First-principles data

r2SCAN+D3(BJ)-ATM run on C7H3ClN2O2 [No. 2] finished: volume of the unit cell (30 atoms) = 369.3 Å³
PET-MAD-S 1.6 (machine-learned potential) run on K3Zn2F7 [I4/mmm] finished: cell volume V (24 atoms) = 345.4 Å³
DFT-r2SCAN run on Na2Cu2MnS4 [No. 12] finished: unit cell volume (Z = 2) = 321.5 Å³, volume per atom = 17.86 Å³
DFT-PBE run on PrHg2 [P6/mmm] (remark: not the ground state) finished: conventional cell volume (Z = 1) = 77.28 Å³
DFT-PBEsol run on Y2Co2CIn2 [No. 12] finished: unit-cell volume = 253.4 Å³, number of formula units Z = 2
DFT-r2SCAN run on Mg4Pd5Pt4 [No. 87] finished: unit cell volume = 398.3 Å³, number of atoms in the cell = 26, volume per atom = 15.32 Å³
DFT (LDA) run on In4Sb3P [P-43m] finished: unit cell volume = 250.6 Å³, number of formula units Z = 1, volume per atom = 31.32 Å³
r2SCANh run on Au(NO2)(NO3)4 [No. 14] finished: conventional cell volume = 513.6 Å³, number of formula units Z = 2